DFT-LDA run on HfZr₂S₆ [P-31m], atomically thin sheet, 1L finished: surface electron affinity = 5.49 eV
r2SCAN+D3(BJ) run on VP₂ [C2/m] finished: average DOS within approximately ±0.2 eV of the Fermi level = 0.133 states/eV per atom
r2SCAN+rVV10 with HSE06 band edges run on TeO₂ [C2/c], Sb at the Te position finished: acceptor ionization energy (0/-) = 1.13 eV, transition level ε(0/-) measured down from the CBM = 2.64 eV
r2SCAN and r2SCAN+rVV10 run on BiSe₂ [C2/m] finished: high-frequency dielectric constant = 15.4, ionic part of the relative permittivity = 33.5, refractive index n = 3.93, refractive index anisotropy (Δn) = 0.690, reflectance R (hν < Eg) = 0.353, electronic contribution to the polarizability = 16.6 Å³ per formula unit
DFT (r2SCAN) run on Pd4AgZn5 [P4/mmm] (remark: metallic, and in good metals electrons carry most of the heat) finished: B/G = 3.12, longitudinal speed of sound = 4.52 km/s, transverse acoustic velocity = 2.14 km/s, average sound velocity = 2.41 km/s, Debye temp. = 296 K, amorphous limit of the lattice thermal conductivity = 0.83 W m⁻¹ K⁻¹
rVV10 run on Te₂O₃F₂ [P-1], under biaxial strain of +2% in the (001) plane finished: softest optical mode frequency at q = 0 (negative if unstable) = 67.56 1/cm
DFT (r2SCAN) run on La₂OsRhSi₄ [Amm2] finished: E_form = -0.91 eV per atom
SevenNet-l3i5 (machine-learned potential) run on RbKLiTiOF₅ [Imm2] finished: B0 = 41 GPa
DFT (PBEsol) run on AuZn [P-6m2], in the unit cell of AuAl (remark: doubtful) finished: average vF = 9.624 10⁵ m/s
rev-vdW-DF2 run on Ta₄W [R-3m], -4.5% strain applied along the [11-20] axis finished: softest optical mode frequency at q = 0 (negative if unstable) = 126.2 1/cm
r2SCAN+rVV10 run on AlOCl [Pmmn], temperature: 600 K finished: cubic force at classical thermal amplitudes (% of harmonic) = 17, Γ_4ph as a percentage of Γ_total for heat-carrying phonons = 11, percentage of κ_lat carried by phonon coherences = 4
DFT (r2SCAN) run on Ca3Au4Ga4 [Immm] finished: ε″ (interband, 0.5 eV) = 87, ε″ (interband, 0.75 eV) = 50, ε″ (interband, 1 eV) = 37, ε″ (interband, 1.25 eV) = 28, ε″ (interband, 1.5 eV) = 20, ε″ (interband, 2 eV) = 13